Calculated properties

Formula; Symmetry; System; Method; Remark; Result; experiment
InAlP2; P3m1, no. 156; ε_biax = -0.8% in the (0001) plane; GW (G₀W₀@PBE); -; calculated minimum direct band gap 2.360 eV; Al0.5In0.5P (alloy, F-43m): smallest direct gap 2.61 eV (film, 6e+17 carriers per cm³, p-type cladding layer in laser structure, photoreflectance)
Ga-doped Ge (60 nm, 4×10²⁰ cm⁻³) on P-doped Ge (1×10¹⁷ cm⁻³) annealed for 0.03 s at 850 °C; -; -; VASP (PBE); -; electrically active impurity concentration at the surface 37.8 10¹⁹ cm⁻³; -
LiAg2PS4; I-42m, no. 121; -; HSE; -; calculated lowest direct bandgap 1.72 eV; -
2H-SnS2; P-3m1; -; PET-MAD-S 1.6+D3(BJ) (machine-learned potential); -; average volume per atom 22.9 Å³/atom; -
alpha-quartz SiO2; P3221; -1.2% uniaxial strain along [0001]; GGA-PBE; -; static dielectric constant 4.6; unstrained SiO2 (quartz, P3121): static permittivity 4.5 (at 1.8 GHz)
Li2MgPd; Fm-3m, no. 225; -; GGA-PBE; -; "density 3.87 g/cm³; formation energy ΔEcp relative to the most competing phases 57 meV/atom; cohesive energy of the solid 2.44 eV atom⁻¹; N(EF) 0.37 per eV per atom"; -
Ba2CoAs2; C2/m, no. 12; -; r²SCAN; -; "density 5.37 g/cm³; formation energy ΔEcp relative to the most competing phases 110 meV/atom; cohesive energy of the solid 3.84 eV atom⁻¹"; -
TlSbF6; R-3m, no. 166; -; HSE; -; "calculated lowest direct bandgap 6.40 eV; density 4.98 g/cm³; formation energy ΔEcp relative to the most competing phases -183 meV/atom"; -
Li6Ca2MgO6; R-3; -; HSE; -; calculated electronic band gap 6.46 eV; -
Na3WCl6; P21/c, no. 14; -; r2SCAN+rVV10; -; "maximum local moment m_max 1.80 Bohr magnetons; μ_0M_s 0.00 T; min(E_non-FM) − EFM -3 meV per magnetic atom"; -
BeB2C2; Pmmn, no. 59; -; a learned potential, quasi-harmonic to first order, on a structure that the potential relaxed and DFT didn't; -; linear thermal expansion coefficient αc at 300 K calculated with a machine learning interatomic potential 1.2 ppm/°C; -
TiRuCN; P3m1; -; GGA-PBEsol; -; ΔHf -0.30 eV atom⁻¹; -
FePtNi; P3m1, no. 156; (11-20) slab, 6.6 Å thin film; PET-OMat-S (machine-learned potential); -; surface formation energy 2.19 J/m²; -
GaAs:Zn,S ([Zn] = 10^20.52 cm⁻³, [S] = 10^17.3 cm⁻³) grown at 1000 °C with anion share 0.6; -; -; VASP (PBEsol); -; "log10 of the hole concentration in cm⁻³ 20.52; log₁₀(compensating charge density/cm⁻³) 17.01; decimal logarithm of the solubility in atoms per cubic centimetre 20.89; thermodynamic supersaturation -0.270 eV"; -
Ta6MnNi2; I4/mcm; no spin; r²SCAN; -; "density 14.94 g/cm³; cohesive energy of the solid 6.83 eV atom⁻¹; N(EF) 1.00 per eV per atom"; -
Rb4Ta3SbO12; R-3m, no. 166; -; r2SCAN, of the electrons alone, at long wavelengths; -; "index of refraction 1.987; double refraction 0.072"; -
Ba2Ge; Pnma, no. 62; -; r2SCAN+rVV10; -; "density 5.05 g/cm³; formation energy ΔEcp relative to the most competing phases -67 meV/atom; cohesive energy of the solid 3.50 eV atom⁻¹"; -
RbKCa2F6; Fm-3m; -; GGA-PBE; doubtful; mh* (harmonic average over directions) 3.796 m_0; -
α-Na2B4O7; -; -; the Bethe-Salpeter equation (on r2SCAN's bands); -; "total oscillator strength per unit volume of the lowest-energy bright exciton 0.11 per nm³; f_osc (first bright exciton, optimal polarization) 0.3 per nm³; BSE-calculated electron–hole binding energy of the lowest-lying spin-singlet exciton 1.367 eV; E(first bright exciton) − E(S1) 0.000 meV; energy of the first non-dark singlet exciton relative to the lowest singlet 0.000 meV"; -
Cd2HgS2Se; P3m1, no. 156; -; GGA-PBE; -; "Voigt–Reuss–Hill shear modulus 16.14 GPa; polycrystalline Young's modulus (Hill) 43.69 GPa; elastic stiffness c11 76.70 GPa; elastic stiffness c12 38.74 GPa; elastic stiffness c13 33.89 GPa"; -
LiPdCd2; Fm-3m, no. 225; wavelength: 633, thickness: 10; GGA-PBEsol; -; "yellowness (b*) 29; chroma C* 30; α_sol (flat surface) 20 %; visible light transmission (VLT) at 10 nm film thickness 60 %; hyperbolic bandwidth 0.00 eV; polarization contrast in reflectance at 633 nm 0 points"; -
Lu6WO12; R-3; -; r²SCAN; -; total magnetic moment per atom 0.00 μ_B/atom; -
AuSn2In2; C222, no. 21; -; r2SCAN+D3(BJ); -; calculated electronic band gap 0.00 eV; -
Ta2RuAg; I4/mmm, no. 139; -; PET-OMAD-S (machine-learned potential); -; average volume per atom 16.0 Å³/atom; -
Zr4PtCd; P4/mmm, no. 123; -; GGA-PBEsol; -; total magnetic moment per atom 0.00 μ_B/atom; -
Hf3ZrO8; P-4m2, no. 115; +1.6% biaxial (100) strain at constant perpendicular cell length; AM05; -; calculated minimum direct band gap 4.203 eV; -
Hf3Fe2H8; Cmmm, no. 65; -; r²SCAN; -; total magnetic moment per atom 0.00 μ_B/atom; -
BaHgSe2; C2/m, no. 12; -; r2SCAN+rVV10; -; "density 6.27 g/cm³; formation energy ΔEcp relative to the most competing phases 115 meV/atom; cohesive energy of the solid 3.34 eV atom⁻¹"; -
Ni2InSb; P-6m2; -; r²SCAN; -; "phonon-limited resistivity along the most conductive direction at 300 K 5.78 μΩ·cm; ratio of the resistivity along the least conductive direction to that along the most conductive 3.32; phonon-limited resistivity at 77 K from the Ziman formula (r2SCAN) 1.31 μΩ·cm; temperature coefficient of the phonon-limited resistivity at 300 K in r2SCAN 0.355 % per K; electron transport lifetime τtr at 300 K (Drude model, r2SCAN) 15.9 fs; r2SCAN plasma frequency 6.39 eV"; -
NdPb5Sb4; R-3m; -; r2SCAN+rVV10; -; ΔHf -0.22 eV atom⁻¹; -
SrLu2ZnO5; I4/mcm, no. 140; -; HSE; -; calculated lowest direct bandgap 5.09 eV; -
MoMnCo2P2; Pmn21, no. 31; -; SevenNet-l3i5 (machine-learned potential); -; average volume per atom 11.7 Å³/atom; -